{"formula": "Pb2Zn3SeTe4", "sg": "Immm, no. 71", "case": "in the Pb2Cd3SeTe4 lattice", "xc": "DFT (r2SCAN)", "average DOS within approximately ±0.2 eV of the Fermi level [states/eV per atom]": 0.150}
{"formula": "(1 0 0) NiCu5 surface", "sg": "C2/m, no. 12", "case": "15.0 Å thick film", "xc": "DFT (r2SCAN)", "average DOS within approximately ±0.2 eV of the Fermi level [states/eV per atom]": 0.435}
{"formula": "Co3NiMn4", "sg": "Im-3m", "xc": "DFT (LDA)", "average DOS within approximately ±0.2 eV of the Fermi level [states/eV per atom]": 1.208, "spin polarisation near the Fermi level [%]": 37.94, "maximum local spin moment [Bohr magnetons]": 2.693}
{"formula": "Ru3Pt", "sg": "Imm2, no. 44", "case": "[100], [010] shear strain component = +3%", "xc": "DFT (r2SCAN)", "average DOS within approximately ±0.2 eV of the Fermi level [states/eV per atom]": 1.037, "mean Fermi speed [10⁵ m/s]": 3.982, "elastic strain energy [meV atom⁻¹]": 4.469, "σ_shear [GPa]": 3.449}